First-principles data

- cristobalite-like GeSe2 (#122), CB electrons: r2SCAN+SOC peak τ-scaled power factor σS²/τ at room temperature 6.6 ×10¹⁰ W/(m K² s), peak τ-scaled power factor σS²/τ at 600 K 20 ×10¹⁰ W/(m K² s), peak τ-scaled power factor σS²/τ at 900 K 40 ×10¹⁰ W/(m K² s)
- BaNd2MnS5 (I4/mcm): r2SCAN meta-GGA electron band mass 0.53 m_e
- triclinic UHCl6 (#2): r2SCAN+rVV10 calculated lowest direct bandgap 1.50 eV, calculated Eg^SOC 1.23 eV
- monoclinic Na2VO(P2O7) (#14), (110) surface, terminated by O over O and O: r2SCAN+U sphere-integrated magnetisation of the outermost vanadium atoms 0.71 Bohr magnetons
- orthorhombic Y2CoP (#38): r2SCAN meta-GGA avg. Bader vol. (Y) 16.4 Å³, avg. Bader vol. (Co) 23.6 Å³, avg. Bader vol. (P) 25.8 Å³
- tetragonal zirconia-structured ZrO2 (101)/Ni (111) interface: r2SCAN+rVV10 interfacial spacing d 1.63 Å
- HfSi2GeO8 (Cmmm): r2SCAN meta-GGA cell volume per atom 9.3 Å³ per atom
- rhombohedral MgGa2Te4 (#166), free-standing 2D crystal, 1-layer-thick film: HSE06+D3 cleaving energy 0.18 J/m²
- Pnma HfSi(110) on F-43m ScNiBi(110): r2SCAN+rVV10 (remark: this method failed a lab check: work of separation) W_sep 2.10 J/m²
- monoclinic Zr3Ni3PdAs4 (#6): r2SCAN meta-GGA average Bader charge of Zr 1.62 e, average Bader charge of Ni -0.16 e, average Bader charge of Pd -0.62 e, average Bader charge of As -0.94 e
- monoclinic LiSr2Be(B2O5)(BO3) (#14): r2SCAN meta-GGA calculated lowest direct bandgap 5.49 eV
- monoclinic Rb2CdPH (#11): r2SCAN+rVV10 principal component of the electric field gradient at the cadmium site 28.8 ×10²¹ V/m², EFG asymmetry (Cd) 0.34, principal component of the electric field gradient at the phosphorus site 3.36 ×10²¹ V/m², EFG asymmetry (P) 0.87, principal component of the electric field gradient at the hydrogen site 0.42 ×10²¹ V/m², EFG asymmetry (H) 0.08